Calculated properties

Formula & Space group & Method & Strongest IR peak position [cm⁻¹] & Maximum IR mode intensity [km/mol] & ΣI_IR [km/mol] & ω$_{LO}$,max [cm⁻¹] \\
\hline
trigonal SrMg$_2$(PO$_4$)$_2$ & P$\bar{3}$, #147 & DFT (r2SCAN) & 999 & 3207 & 7582 & 1262 \\
hexagonal SrSnSi$_3$O$_9$ & P$\bar{6}$c2, #188 & DFT (r2SCAN) & 965 & 2700 & 10001 & 1119 \\
orthorhombic BiSeCl (bismuth selenochloride) & Pnma, #62 & r2SCAN+rVV10 and r2SCAN & 75 & 507 & 972 & 219 \\
cubic AgBC$_4$N$_4$ (silver tetracyanoborate) & P$\bar{4}$3m, #215 & DFT (r2SCAN) & 957 & 446 & 566 & 2314 \\
monoclinic PbCu$_2$O$_2$ & C2/c, #15 & DFT (r2SCAN) & 322 & 533 & 2214 & 626 \\
monoclinic SrCO$_3$ (strontium carbonate) & P2$_1$/m, #11 & DFT (r2SCAN) & 1416 & 1400 & 3412 & 1557 \\
cubic MnRh$_2$S$_4$ & Fd$\bar{3}$m, #227 & r2SCAN and HSE06 & 334 & 310 & 597 & 346 \\
Cu6TaVSe8 & P-4m2 & DFT (r2SCAN) & 279 & 132 & 408 & 354 \\